Task: estimate the DFT (PBEsol) result for Al3GaP3As [No. 156].
Answer: cell volume 167.6 Å³ and number of formula units Z 1

Task: estimate the DFT (r2SCAN) result for Zn4Cu3Au [No. 123].
Answer: cell volume 106.3 Å³ and number of atoms in the cell 8

Task: estimate the hybrid DFT (HSE06) result for SnCuBa [No. 187].
Answer: cell volume (3 atoms) 92.00 Å³ and volume per atom 30.67 Å³

Task: estimate the vdW-DF3-opt2 result for Tl6Pd [No. 123].
Answer: cell volume (7 atoms) 193.7 Å³ and volume per atom 27.68 Å³

Q: What does r²SCAN+rVV10 give for InScY [No. 194]?
A: The cell volume (Z = 2) is 152.7 Å³ and the volume per atom is 25.45 Å³.

Task: estimate the MACE-MPA-0 (machine-learned potential) result for Mg2Ca2SiGe [No. 26].
Answer: cell volume 277.6 Å³ and number of formula units Z 2

Task: estimate the MACE-MPA-0 (machine-learned potential) result for CdTe [No. 5].
Answer: cell volume (Z = 6) 386.1 Å³

Q: What does DFT (PBEsol) give for Lu5LaN6 [No. 12]?
A: The cell volume is 332.8 Å³ and the number of formula units Z is 2.

Q: What does PET-OMAD-S (machine-learned potential) give for La6TlIn3 [Pmm2]?
A: The cell volume is 304.4 Å³, the number of formula units Z is 1 and the volume per atom is 30.44 Å³.

Q: What does DFT (r2SCAN) give for YLuLa6O2 [Pmma]?
A: The cell volume (Z = 2) is 554.9 Å³.

Q: What does DFT (r2SCAN) give for Cd2Hg2SeS2Te [Pm]?
A: The cell volume is 230.4 Å³ and the number of atoms in the cell is 8.

Task: estimate the BLYP result for Cs2RbLaF6 [Fm-3m].
Answer: cell volume 1018 Å³, number of atoms in the cell 40 and volume per atom 25.46 Å³

Q: What does DFT (r2SCAN) give for RuW [No. 123]?
A: The cell volume is 29.60 Å³ and the number of atoms in the cell is 2.

Task: estimate the DFT (r2SCAN) result for La2RuZn [P21/m].
Answer: cell volume (Z = 2) 203.2 Å³

Task: estimate the r²SCAN+rVV10 result for Ni2RuW5 [No. 115].
Answer: cell volume (Z = 1) 113.4 Å³

Q: What does hybrid DFT (HSE06) give for Pt2Mo2NbSi6 [No. 8]?
A: The cell volume (22 atoms) is 314.8 Å³ and the volume per atom is 14.31 Å³.

Q: What does DFT (r2SCAN) give for Ta12Lu4O35Se [No. 8]?
A: The cell volume (Z = 2) is 1282 Å³ and the volume per atom is 12.33 Å³.

Q: What does r²SCAN+rVV10 give for arsenolite (As4O6) [No. 227]?
A: The cell volume is 1303 Å³, the number of atoms in the cell is 80 and the volume per atom is 16.29 Å³.

Task: estimate the r²SCAN+rVV10 result for Pt2S3 [No. 166].
Answer: cell volume (hexagonal axes) 540.0 Å³, number of atoms in the cell 30 and volume per atom 18.00 Å³

Q: What does r²SCAN+rVV10 give for Pt2Se3 [R-3m]?
A: The cell volume (hexagonal axes, Z = 6) is 607.5 Å³.

Task: estimate the DFT (r2SCAN) result for NaBrF6 [R-3m].
Answer: cell volume (hexagonal axes) 317.6 Å³ and number of atoms in the cell 24

Task: estimate the DFT (PBEsol) result for cubic perovskite SrSiO3.
Answer: cell volume 48.70 Å³ and number of formula units Z 1

Q: What does DFT (PBEsol) give for GaAl2ScN4 [No. 25]?
A: The cell volume is 92.65 Å³ and the number of atoms in the cell is 8.

Q: What does DFT (PBEsol) give for Pb2HFBr2 [No. 115] (remark: doubtful: it relaxed to a cell whose proportions differ from the given one's by over 8%)?
A: The cell volume (Z = 1) is 127.4 Å³ and the volume per atom is 21.23 Å³.